At the optB88-vdW level, La3Te4 (space group I-43d, no. 220) (+1% axial strain in the [110] direction) shows a density of electronic states g(E) within roughly 0.4 eV on either side of the Fermi level of 0.889 states/eV per atom.
At the r2SCAN+rVV10 level, MnCoB2 (space group Pmc21, no. 26) shows a density of electronic states g(E) within roughly 0.4 eV on either side of the Fermi level of 0.469 states/eV per atom, an electron spin polarization in an energy window around E_F of -41.00 % and a maximum spin magnetic moment on a single atom of 2.280 μB.
According to PBEsol, a neutral Cr vacancy in LaZr2CrN4 (space group P21/m) (32-atom cell) has a density of electronic states g(E) within roughly 0.4 eV on either side of the Fermi level of 0.438 states/eV per atom.
According to OFR2, MnCoPt2Pd2Ni10 (space group I4/mmm, no. 139) has a density of electronic states g(E) within roughly 0.4 eV on either side of the Fermi level of 1.168 states/eV per atom, an electron spin polarization in an energy window around E_F of -47.84 % and a maximum spin magnetic moment on a single atom of 3.528 μB.